| Compound | Space group | Theory | Predicted Ce³⁺ 5d level position below the host CBM [eV] |
|---|---|---|---|
| delta-gadolinium pyrosilicate | Pnma, #62 | PBEsol, at the ground state's structure | 0.52 |